Compound & Symmetry & Functional & First-neighbor distance r(Ti–O) [angstrom] & First-neighbor distance r(Co–O) [angstrom] & First-neighbor distance r(La–O) [angstrom] \\
\hline
lanthanum cobalt titanium oxide La$_{2}$CoTiO$_{6}$ & P2$_{1}$/c & r2SCAN+U & 1.96 & 2.09 & 2.40 \\